When CaZnF4 (Cmc21) is calculated with AFQMC on cohesion (with the RPA's size correction), the AFQMC cohesive energy is 4.437 eV/atom and the correlation share of E_coh is 24 %.

When layered hexagonal MgMoN2 is calculated with AFQMC on cohesion (with the RPA's size correction), the AFQMC cohesive energy is 5.527 eV/atom and the correlation share of E_coh is 66 %.

When chalcopyrite BeSiP2 is calculated with AFQMC on cohesion (with the RPA's size correction), the AFQMC cohesive energy is 4.30 eV/atom and the correlation share of E_coh is 39 %.